## WNb$_{5}$Si$_{4}$ (P4/mmm)
PET-OMat-S (machine-learned potential) results
unit-cell volume (10 atoms): 161.1 Å³

## FeLiRbO$_{2}$ (C2/m)
PBE+U results
cell volume V: 313.0 Å³
number of formula units Z: 4
volume per atom: 15.65 Å³

## GaAu$_{6}$Ba$_{2}$Si (Fm-3m)
r2SCAN results
volume of the conventional unit cell: 988.4 Å³
number of formula units Z: 4

## xenon (P6$_{3}$/mmc)
r2SCAN+D3(BJ) results
remark: doubtful: two programs disagree under rVV10
unit cell volume: 122.3 Å³
number of atoms in the cell: 2

## Ga$_{3}$AsTe$_{3}$ (R3m)
PET-OMAD-S (machine-learned potential) results
cell volume V (hexagonal axes): 557.5 Å³
number of formula units Z: 3
volume per atom: 26.55 Å³

## BaNaB$_{9}$O$_{15}$ (R3c)
r2SCAN results
conventional cell volume (hexagonal axes, Z = 6): 1866 Å³
volume per atom: 11.96 Å³

## NbMo2CrN4 (P3m1)
MACE-MPA-0 (machine-learned potential) results
volume of the conventional unit cell: 79.14 Å³
number of atoms in the cell: 8

## CuAl$_{2}$ (C2/m)
PBE results
unit cell volume (Z = 4): 175.8 Å³
volume per atom: 14.65 Å³

## Pt$_{4}$LaCa (Immm)
HISS results
cell volume: 267.8 Å³
number of atoms in the cell: 12
volume per atom: 22.31 Å³

## platinum diarsenide (Pa-3)
PBE results
cell volume (Z = 4): 224.5 Å³

## ReNb$_{4}$ (I4/m)
PBEsol results
unit cell volume (10 atoms): 167.4 Å³

## D022 titanium trialuminide
PW91 results
volume of the unit cell: 127.4 Å³
number of atoms in the cell: 8
volume per atom: 15.93 Å³